Simulation summary

When K2RbAg3O6 in P2/m is calculated with SevenNet-l3i5 (machine-learned potential), the unit cell volume is 212.2 Å³ and the number of formula units Z is 1.

We ran DFT-PBEsol on Ti3Si4Ge2 in No. 5 and found that its unit cell volume (Z = 2) is 259.4 Å³ and its volume per atom is 14.41 Å³.

We ran r2SCAN+rVV10 on half-Heusler SnPdHf and found that its volume of the unit cell is 250.2 Å³ and its number of formula units Z is 4.

We ran DFT-r2SCAN on scandium silicide (ScSi2) in No. 191 and found that its unit cell volume is 50.59 Å³, its number of formula units Z is 1 and its volume per atom is 16.86 Å³.